{"compound": "Mg2RhPd", "space_group": "P4/mmm", "method": "r2SCAN", "energy above hull [meV/atom]": 0.0, "cohesive energy [eV/atom]": 3.87, "states at Fermi level [per eV per atom]": 0.25, "unenhanced Sommerfeld coefficient [mJ/(mol K²)]": 2.32, "density [g/cm³]": 7.07}
{"compound": "PtCuAu", "space_group": "Cmcm", "method": "r2SCAN", "energy above hull [meV/atom]": 63, "cohesive energy [eV/atom]": 4.39, "states at Fermi level [per eV per atom]": 0.42, "unenhanced Sommerfeld coefficient [mJ/(mol K²)]": 3.00, "density [g/cm³]": 16.95, "formation energy with spin-orbit coupling [eV/atom]": -0.059}
{"compound": "orthorhombic In3La4Ge", "space_group": "Pmm2", "method": "r2SCAN", "energy above hull [meV/atom]": 42, "cohesive energy [eV/atom]": 4.06, "states at Fermi level [per eV per atom]": 0.51, "unenhanced Sommerfeld coefficient [mJ/(mol K²)]": 9.68, "density [g/cm³]": 6.39}
{"compound": "tetragonal In2CuRh3", "space_group": "P4/mmm", "method": "r2SCAN", "energy above hull [meV/atom]": 36, "cohesive energy [eV/atom]": 4.49, "states at Fermi level [per eV per atom]": 0.49, "unenhanced Sommerfeld coefficient [mJ/(mol K²)]": 6.96, "density [g/cm³]": 10.97}
{"compound": "monoclinic Zn13Ru", "space_group": "C2/m", "method": "r2SCAN", "energy above hull [meV/atom]": 0.0, "cohesive energy [eV/atom]": 1.91, "states at Fermi level [per eV per atom]": 0.22, "unenhanced Sommerfeld coefficient [mJ/(mol K²)]": 7.4, "density [g/cm³]": 7.85}
{"compound": "PdCuZnAl", "space_group": "P4mm", "method": "r2SCAN", "energy above hull [meV/atom]": 46, "cohesive energy [eV/atom]": 3.74, "states at Fermi level [per eV per atom]": 0.27, "unenhanced Sommerfeld coefficient [mJ/(mol K²)]": 2.52, "density [g/cm³]": 8.13}
{"compound": "Y4PTe3", "space_group": "Cmmm", "method": "r2SCAN+rVV10", "energy above hull [meV/atom]": 17, "cohesive energy [eV/atom]": 5.25, "states at Fermi level [per eV per atom]": 0.40, "unenhanced Sommerfeld coefficient [mJ/(mol K²)]": 7.52, "density [g/cm³]": 5.81, "formation energy with spin-orbit coupling [eV/atom]": -1.685}
{"compound": "tetragonal ZrY4As5", "space_group": "I4/m", "method": "r2SCAN", "energy above hull [meV/atom]": 16, "cohesive energy [eV/atom]": 5.36, "states at Fermi level [per eV per atom]": 0.21, "unenhanced Sommerfeld coefficient [mJ/(mol K²)]": 5.0, "density [g/cm³]": 5.78}